DFT results

SnSiO4 in I41md
functional: SCAN
m_e*: 0.30 m_0

InGa4As5 in I-4m2
functional: r²SCAN
m_e*: 0.04 m_0

antifluorite potassium telluride, -1% biaxial strain in the (001) plane
functional: PBEsol
m_e*: 0.29 m_0

α-quartz silica
functional: PBE+D3(BJ)
m_e*: 0.50 m_0
lab value: SiO2 (amorphous): electron mass = 0.5 m_e (film, tunnelling effective mass, thermally grown thin oxide, Fowler-Nordheim tunnelling)

monoclinic BiTlTeSe in C2/m, monoclinic
functional: PBE
m_e*: 0.11 m_0

InBPSb in P3m1
functional: rSCAN
m_e*: 0.27 m_0

rhombohedral SnAl2Be2O7 in R32, rhombohedral
functional: r2SCAN+rVV10
m_e*: 0.57 m_0

SrGa2O4 in Fd-3m
functional: r²SCAN
m_e*: 0.31 m_0

wurtzite AlN in P63mc, +3% uniaxial strain along [11-20]
functional: PBE+D3(BJ)
m_e*: 0.30 m_0

diamond (carbon), +0.8% biaxial strain in the (001) plane
functional: revPBE
m_e*: 0.40 m_0
lab value: unstrained C (diamond, Fd-3m): electron mass = 0.386 m_e (single crystal, conductivity, time-resolved cyclotron resonance)

hexagonal boron nitride in P-6m2, hexagonal, -4.5% biaxial strain in the (0001) plane, other dimensions held
functional: rev-vdW-DF2
m_e*: 0.73 m_0

rhombohedral CrS2H in R3m, rhombohedral
functional: r2SCAN+rVV10
m_e*: 1.06 m_0

tetragonal Ca4AsPO in I4mm, tetragonal, 3 + 3 superlattice
functional: PW91
m_e*: 0.28 m_0

sulvanite-type copper tantalum sulfide
functional: r²SCAN
m_e*: 1.26 m_0

zinc-blende silicon carbide, -1.2% biaxial strain in the (001) plane
functional: PBEsol+D3(BJ)
m_e*: 0.27 m_0
lab value: unstrained SiC (zincblende, F-43m): electron mass = 0.31 m_e

monoclinic vanadium antimonate in C2/c, monoclinic
functional: r²SCAN
m_e*: 1.54 m_0

rhombohedral AlInSc2N4 in R-3m, rhombohedral
functional: PBEsol
m_e*: 0.53 m_0

trigonal Al3AsSb2 in P3m1, trigonal
functional: PBEsol
m_e*: 0.10 m_0

rhombohedral GaInS3 in R3m, rhombohedral
functional: r2SCAN+rVV10
m_e*: 0.21 m_0

orthorhombic Si2P2O in Cmc2_1, orthorhombic
functional: revPBE
m_e*: 0.43 m_0

monoclinic Al5P4As in Cm, monoclinic
functional: PBEsol
remark: doubtful
m_e*: 0.32 m_0

orthorhombic bismuth oxysulfide in Pnnm, orthorhombic
functional: r2SCAN+D4
m_e*: 0.23 m_0

hexagonal ZnMgO2 in P-6m2, hexagonal, -3% biaxial strain in the (0001) plane
functional: r2SCAN+D3(BJ)
m_e*: 0.28 m_0

monoclinic Ge8Se3Te5 in Cm, monoclinic, +3% biaxial strain in the (001) plane, other dimensions held
functional: PBEsol
remark: doubtful: the gap is so narrow that the bands may be inverted
m_e*: 0.26 m_0